First-principles data

r2SCAN predicts that La2YPd9 in P4/mmm, no. 123 has a La 5d partial density of states at the Fermi level per eV per La atom of 0.34, a La 4f partial density of states at the Fermi level per eV per La atom of 0.027, an Y 4d partial density of states at the Fermi level per eV per Y atom of 0.28 and a Pd 4d partial density of states at the Fermi level per eV per Pd atom of 0.058. r2SCAN predicts that Sr3In3Sn2 in Cmcm, no. 63 has an ε″ (interband, 3 eV) of 15 and an ε″ (interband, 5 eV) of 4.3.